Simulation summary

Within r2SCAN, Al3Be17Co4 [P-43m, no. 215] is found to have a magnetic moment of 0.00 μB/formula unit.
Ru2Lu5O12 [C2/m, no. 12] was studied in r2SCAN, where its magnetic moment equals 0.00 μB/formula unit.
Within PBEsol, Hf3Mo2CrN6 [P3m1] (remark: not the ground state) is found to have a magnetic moment of 1.97 μB/formula unit.
Within r2SCAN, Rh3U3Sb4 [I-43d, no. 220] is found to have a magnetic moment of 0.00 μB/formula unit.
Within r2SCAN, Fe2GeB2 [Cmmm, no. 65] is found to have a magnetic moment of 3.27 μB/formula unit.
Within r2SCAN, InZn2Ti2 [Cmmm, no. 65] (remark: the magnetic order is undecided) is found to have a magnetic moment of 0.00 μB/formula unit.
ZrGdN2 [R-3m, no. 166] was studied in PBE, where its magnetic moment equals 0.00 μB/formula unit.
WTiBiO6 [F-43m, no. 216] was studied in r2SCAN, where its magnetic moment equals 0.00 μB/formula unit.
Within r2SCAN, Hf4Au3Na5O12 [P-62m, no. 189] is found to have a magnetic moment of 0.00 μB/formula unit.
Within PBEsol, Ga3Co4Ge [R-3m, no. 166] (remark: other calculations of this phase find no net moment) is found to have a magnetic moment of 1.67 μB/formula unit.
Y2Te3 [C2/m, no. 12] was studied in rev-vdW-DF2, where its magnetic moment equals 0.00 μB/formula unit.
Within r2SCAN, MoSr2OS3 [Immm, no. 71] is found to have a magnetic moment of 0.00 μB/formula unit.
Within r²SCAN+rVV10, Bi2Sn2Mo15 [P4/mmm, no. 123] is found to have a magnetic moment of 0.00 μB/formula unit.
Within PBEsol+SOC, DyInSe2 [R-3m] (remark: another spin order may be lower) is found to have a magnetic moment of 4.73 μB/formula unit.
NiFe2 [Cmcm, no. 63] was studied in PBE, where its magnetic moment equals 5.71 μB/formula unit.
Nb11MnAs2Te14 [Pm, no. 6] was studied in r2SCAN, where its magnetic moment equals 3.45 μB/formula unit.
Within r2SCAN, La2ZrO5 [Pnma] is found to have a magnetic moment of 0.00 μB/formula unit.
CoS [R-3m, no. 166] was studied in r2SCAN, where its magnetic moment equals 0.00 μB/formula unit.
Within PBEsol, Mn3Cu3PSb2 [P3m1, no. 156] (remark: another spin order may be lower) is found to have a magnetic moment of 12.76 μB/formula unit.
LaY4Sc [C2/m] was studied in r2SCAN, where its magnetic moment equals 0.00 μB/formula unit.
Ca9Cs2S9BrCl [P4/mmm, no. 123] was studied in r2SCAN, where its magnetic moment equals 0.00 μB/formula unit.
Within PBE, BaIn3 [Pm-3m] is found to have a magnetic moment of 0.00 μB/formula unit.
Sr2BC3N3 [Cm, no. 8] was studied in PBEsol, where its magnetic moment equals 0.00 μB/formula unit.
Within vdW-DF3-opt2, orthorhombic GeS [Pnma, no. 62] is found to have a magnetic moment of 0.00 μB/formula unit.